SCAN gives In2Ni [Fm-3m] a cell volume of 230.5 Å³ and a number of formula units Z of 4.

r2SCAN gives LaLuSi2O7 [C2] a unit cell volume of 295.4 Å³, a number of atoms in the cell of 22 and a volume per atom of 13.43 Å³.

r2SCAN+rVV10 predicts that Br4K2Pt [P4/mmm] has a cell volume (7 atoms) of 227.2 Å³.

PBE predicts that Hg2AsBr [P3m1] has a conventional cell volume (4 atoms) of 137.5 Å³.

r2SCAN+rVV10 gives CaI2·6H2O [P321] a cell volume (21 atoms) of 248.8 Å³ and a volume per atom of 11.85 Å³.

PET-OMat-S (machine-learned potential) predicts that C7Ta5W2 [R-3m] has a cell volume (hexagonal axes, 42 atoms) of 462.9 Å³ and a volume per atom of 11.02 Å³.

PET-OMat-S (machine-learned potential) gives La4Sc [I4/mmm] a unit cell volume (Z = 2) of 343.6 Å³.

r2SCAN+rVV10 gives Ca5Ga4Ge [P4/mmm] a cell volume V (10 atoms) of 238.5 Å³ and a volume per atom of 23.85 Å³.

PBEsol predicts that GeO3Zn [R32] has a unit cell volume (hexagonal axes) of 294.8 Å³ and a number of atoms in the cell of 30.

rev-vdW-DF2 predicts that rock-salt LaS has a conventional cell volume (8 atoms) of 200.1 Å³.

PBEsol gives Re2TaTi [R-3m] a cell volume V (hexagonal axes) of 368.6 Å³ and a number of atoms in the cell of 24.

r2SCAN gives γ-BrCu a unit cell volume of 181.1 Å³, a number of atoms in the cell of 8 and a volume per atom of 22.64 Å³.

MACE-MPA-0 (machine-learned potential) predicts that O4SiZr [Cmmm] has a unit cell volume of 126.6 Å³ and a number of atoms in the cell of 12.

r2SCAN+rVV10 gives NaIrH2Cl8 [C2/m] a unit cell volume of 529.2 Å³, a number of atoms in the cell of 24 and a volume per atom of 22.05 Å³.

r2SCAN gives AsGeMgP [I212121] a conventional cell volume of 372.8 Å³ and a number of formula units Z of 4.

r2SCAN predicts that SiO2 [Cmc21] has a unit cell volume (72 atoms) of 1230 Å³.

PET-OMat-S+D3(BJ) (machine-learned potential) predicts that HRb3Te [Pm-3m] has a unit cell volume (5 atoms) of 170.7 Å³ and a volume per atom of 34.15 Å³.

PBEsol gives F2Mg [P2/m] a unit cell volume of 433.8 Å³ and a number of atoms in the cell of 36.

MACE-MPA-0 (machine-learned potential) predicts that NbNi4Ru2Si10W [C2] has a unit cell volume (Z = 2) of 523.2 Å³.

r2SCAN predicts that B2Co2Lu [Fddd] has a unit cell volume (40 atoms) of 459.8 Å³.

GFN1-xTB (tight binding) gives GaAl3As4 [P-43m] a unit cell volume of 177.9 Å³ and a number of formula units Z of 1.

r2SCAN gives Cu4Mo5O17 [P-1] a unit-cell volume of 624.5 Å³, a number of formula units Z of 2 and a volume per atom of 12.01 Å³.

HSE06 predicts that BiInTe2 [R-3m] has a cell volume V (hexagonal axes, Z = 3) of 404.9 Å³ and a volume per atom of 33.74 Å³.

LDA predicts that GeSe3Sn2Te [Cm] has a volume of the unit cell of 360.1 Å³ and a number of atoms in the cell of 14.